First-principles data

Na4Ga2S5 (P21/c) was studied in r2SCAN, where its elastic constant C46 equals 1.7 GPa.